At the r²SCAN level, rhombohedral Fe3NiSb12 (iron nickel antimonide) (#148) shows a mean Bader basin volume (Fe) of 13.5 Å³, a mean Bader basin volume (Ni) of 14.3 Å³ and a mean Bader basin volume (Sb) of 27.1 Å³.